[MS2] CdMgTe2 in P4/mmm, No. 123: conventional cell volume = 106.6 Å³, number of formula units Z = 1
[PET-OMAD-S (machine-learned potential)] Al2NP in P3m1, No. 156: volume of the conventional unit cell (Z = 1) = 59.85 Å³
[LDA] ordered YAs0.25Sb0.75 in Cmmm, No. 65: volume of the unit cell = 424.8 Å³, number of atoms in the cell = 16, volume per atom = 26.55 Å³
[revTPSS] NiAs-type NiSb: volume of the unit cell = 68.32 Å³, number of formula units Z = 2